Compound, Space group, System, Method, Remark, Result
Al2GaP2As, No. 44, -, DFT (LDA), -, theoretical energy band gap 1.35 eV
GaCuSr2O3S, No. 129, "nitrogen atom occupying an oxygen lattice site, 4f position, fractional coordinates 0.75, 0.25, 0.29", r2SCAN with HSE06 band edges, further charges may be stable, 300 K emission peak width (FWHM) for capture of a CBM electron by the 0 charge state 0.51 eV
LiAlI4O12, No. 2, -, r2SCAN+rVV10, -, mean atomic volume 13.6 Å3/atom
TaAlCa2O6, No. 14, -, DFT-r2SCAN, -, elastic stiffness C44 133 GPa; elastic stiffness C55 121 GPa; elastic stiffness C66 101 GPa; elastic stiffness C15 5.3 GPa; elastic stiffness C25 4.0 GPa; elastic stiffness C35 -6.3 GPa